Simulation summary

K2Hg3Te2 in C2/m was studied in r2SCAN+rVV10 shifted to the HSE06 gap, where its index of refraction at 32° to the a-axis for a wavelength of 589 nm equals 2.97, its b-axis refractive index at 589 nm equals 4.08 and its principal index of refraction at λ = 589 nm with vibration direction 40° from c equals 4.33. Within HSE12s, AgCrP$_2$S$_6$ in P2/c (remark: not the ground state) is found to have a net spin moment of 0.30 μ_B/atom. InSbS$_4$ in P2/m was studied in HSE06 + SOC, where its undoped electrical conductivity over relaxation time along the best-conducting direction at 600 K equals 0.00021 ×10¹⁸ per Ω m s, its undoped electrical conductivity over relaxation time along the best-conducting direction at 900 K equals 0.013 ×10¹⁸ per Ω m s, its relaxation-time-normalized conductivity at 600 K (undoped, second-highest principal value) equals 0.00015 ×10¹⁸ per Ω m s, its relaxation-time-normalized conductivity at 900 K (undoped, second-highest principal value) equals 0.012 ×10¹⁸ per Ω m s, its smallest principal value of intrinsic σ/τ at 600 K equals 4.9e-05 ×10¹⁸ per Ω m s and its smallest principal value of intrinsic σ/τ at 900 K equals 0.0037 ×10¹⁸ per Ω m s. A V$_\text{O}$ center in K$_3$NaTh$_2$O$_6$ in C2/c (frac. coords [0.15, 0.27, 0.65], Wyckoff symbol 8f) was studied in r2SCAN with HSE06 band edges (remark: further charges may be stable), where its (+1/+2) thermodynamic transition level above the valence band edge equals 2.41 eV, its (+1/+2) thermodynamic transition level below the conduction band edge equals 2.85 eV, its (0/+1) thermodynamic transition level above the valence band edge equals 4.08 eV and its (0/+1) thermodynamic transition level below the conduction band edge equals 1.19 eV. Within r2SCAN, SrB$_2$S$_4$ in P2$_1$/c is found to have an electronic band gap at the r2SCAN level without SOC of 3.12 eV. Within r2SCAN, a (310)-oriented Ru$_4$AlSi$_3$ surface in Im$\bar{3}$m is found to have a surface energy σ of 2.46 J/m^2. Within Ziman's formula (on r2SCAN's electron-phonon coupling, with PBEsol's spin-orbit correction), BaPb6Sn2 in P4/mmm is found to have a temperature coefficient of the phonon-limited resistivity at room temperature (r2SCAN, with any spin-orbit correction) of 0.336 % per K. Experiment gives SiS (phase not stated) a density of 1.85 g/cm³. SiS in Cmc2$_1$ was studied in r2SCAN+rVV10, where its shear modulus G equals 22.4 GPa, its E equals 54.1 GPa, its Poisson coefficient equals 0.21, its D$_{calc}$ equals 2.26 g/cm3, its B equals 22.4 GPa and its universal anisotropy factor A$_U$ equals 4.1. In$_3$TaSe$_4$ in I$\bar{4}$3m was studied in r2SCAN+rVV10, where its ΔH$_f$ equals -0.53 eV atom⁻¹. C14H8O3 in C2/c was studied in HSE06, where its calculated band gap equals 2.82 eV. BaTiAs$_2$ in P6$_3$/mmc ((0001) plane strained biaxially by +3.6%) was studied in HISS, where its softest optical mode frequency at q = 0 (negative if unstable) equals 65.51 cm-1. Within DD-r2SCANH with spin-orbit coupling, thortveitite-type Ca$_2$As$_2$O$_7$ in C2/m is found to have a calculated band gap of 7.76 eV.